Simulation summary

| formula | space group | system | theory | remark | absolute Seebeck coefficient S(T = 300 K) at doping level N = 1e+18 cm⁻³ [μV K⁻¹] | absolute Seebeck coefficient S(T = 300 K) at doping level N = 1e+19 cm⁻³ [μV K⁻¹] | absolute Seebeck coefficient S(T = 300 K) at doping level N = 1e+20 cm⁻³ [μV K⁻¹] | absolute Seebeck coefficient S(T = 300 K) at doping level N = 1e+21 cm⁻³ [μV K⁻¹] |
|---|---|---|---|---|---|---|---|---|
| AgPdRhO4 | Imma, orthorhombic | hole transport | r2SCAN + SOC | The undoped crystal's own electrons and holes change the coefficient by 10 μV/K or more up to 10¹⁸ per cm³ at 300 K, up to 10²⁰ at 600 K and up to 10²¹ at 900 K, and the second set's often at heavier doping and lower temperature too. Those values, of which some even have their sign reversed, hang on the gap, and on giving electrons and holes the same relaxation time. r2SCAN usually makes a gap too narrow. HSE06 gives these bands a gap of 1.21 eV | 350 | 469 | 279 | 114 |